| Crystal | Symmetry | Theory | Remark | Result |
|---|---|---|---|---|
| triclinic Hf15Ca16TeO48 | P1 | PBE0 | - | cell volume 1023 Å³; number of atoms in the cell 80; volume per atom 12.79 Å³ |
| hexagonal Na3Eu3Sb2Bi | P-62m | HSE06 | - | cell volume 282.9 Å³; number of formula units Z 1 |
| monoclinic AlZnAgSe3 | Cm | MACE-MPA-0 (machine-learned potential) | - | cell volume (Z = 2) 298.4 Å³ |
| C3H4LiN7O | P-1 | r2SCAN+rVV10 | - | cell volume (Z = 2) 307.5 Å³ |
| rhombohedral ScFe2BiO6 | R3 | r2SCAN+U | - | cell volume (hexagonal axes) 350.1 Å³; number of formula units Z 3; volume per atom 11.67 Å³ |
| rhombohedral HfZnO3 | R3c | r²SCAN | - | cell volume (hexagonal axes, 30 atoms) 344.1 Å³ |
| orthorhombic Ga3Mn2NaO8 | Pmna | PBE+U | - | cell volume 314.4 Å³; number of formula units Z 2 |
| rhombohedral ordered In0.25Al0.75P | R3m | PET-OMAD-S (machine-learned potential) | - | cell volume (hexagonal axes) 518.8 Å³; number of atoms in the cell 24; volume per atom 21.62 Å³ |
| MgMnIrSn | F-43m | r²SCAN | - | cell volume 263.4 Å³; number of formula units Z 4; volume per atom 16.46 Å³ |
| MoCrMn | Imma | r²SCAN | - | cell volume (Z = 4) 156.2 Å³ |
| orthorhombic Cu4Au3 | Imm2 | PBEsol | - | cell volume (Z = 2) 193.7 Å³ |
| IrNi7Si8 | Cm | PET-OMat-S (machine-learned potential) | - | cell volume (Z = 2) 398.7 Å³ |
| NiSi | Pmmn | MACE-MPA-0 (machine-learned potential) | doubtful: it relaxed to a cell whose proportions differ from the given one's by over 8% | cell volume (Z = 2) 46.13 Å³; volume per atom 11.53 Å³ |
| In3GaN3As | Amm2 | PBEsol | - | cell volume 273.8 Å³; number of atoms in the cell 16 |
| orthorhombic GaNi2As | Pmn21 | PBE | - | cell volume (Z = 2) 110.7 Å³ |
| BaCa2Pb | Cmcm | MACE-MPA-0 (machine-learned potential) | doubtful: it relaxed to a cell whose proportions differ from the given one's by over 8% | cell volume 654.4 Å³; number of atoms in the cell 16 |
| orthorhombic Zn2LaGeC | Cmcm | r²SCAN | - | cell volume 350.6 Å³; number of atoms in the cell 20 |
| Ta5C6 | P63/mcm | PBEsol | - | cell volume 257.1 Å³; number of formula units Z 2 |
| BaY2F8 | C2/m | r²SCAN | - | cell volume (Z = 2) 308.2 Å³ |
| rhombohedral ReSSe | R3m | LDA | - | cell volume (hexagonal axes, 9 atoms) 159.6 Å³ |
| Al3VO7 | R3m | PET-MAD-S 1.6 (machine-learned potential) | - | cell volume (hexagonal axes) 361.6 Å³; number of atoms in the cell 33; volume per atom 10.96 Å³ |
| BaSb | P-6m2 | r²SCAN | - | cell volume (Z = 2) 174.9 Å³; volume per atom 43.72 Å³ |
| monoclinic Cu4Ca2SeS3 | Cm | r2SCAN+rVV10 | - | cell volume 349.1 Å³; number of formula units Z 2; volume per atom 17.46 Å³ |
| monoclinic AgTlCsBr6 | C2 | r2SCAN+rVV10 | - | cell volume (18 atoms) 689.8 Å³ |
| rock-salt TlBr | Fm-3m | PBE+SOC | - | cell volume 307.8 Å³; number of formula units Z 4 |
| Hg4SeTe3 | R3m | PBE | - | cell volume (hexagonal axes, 24 atoms) 856.6 Å³ |
| cubic SnCoFeCr | F-43m | HISS | doubtful | cell volume 261.3 Å³; number of formula units Z 4 |
| ferrous pseudobrookite (Ti2FeO5) | - | r²SCAN | - | cell volume 366.4 Å³; number of formula units Z 4 |
| monoclinic Co3Cr2Mn | C2/m | HISS | - | cell volume 121.1 Å³; number of formula units Z 2 |
| A15 SnTa3 | - | PBEsol | - | cell volume 145.7 Å³; number of formula units Z 2 |
| rhombohedral ZnCdSSe | R3m | RPBE | - | cell volume (hexagonal axes) 307.2 Å³; number of atoms in the cell 12 |
| orthorhombic SnAl4Ga2La4Ge | Imm2 | PBEsol | - | cell volume (24 atoms) 577.0 Å³ |